Calculated properties

Q: What does PBEsol+DMFT give for D022 VPt3 (I4/mmm) (+2% biaxial strain in the (100) plane)?
A: The electronic heat capacity coefficient γ is 17.648 mJ/(mol K²).

Q: What does PBEsol+DMFT give for CuBiTiS4 (Imma) (on the lattice of CuBiHfS4)?
A: The electronic heat capacity coefficient γ is 0.385 mJ/(mol K²).

Task: estimate the PBEsol+DMFT result for Mo2CrPtN (P4/mmm).
Answer: electronic heat capacity coefficient γ 16.005 mJ/(mol K²)

Task: estimate the PBEsol+DMFT result for Mo<sub>8</sub>V<sub>3</sub>Ti (No. 115).
Answer: electronic heat capacity coefficient γ 62.39 mJ/(mol K²)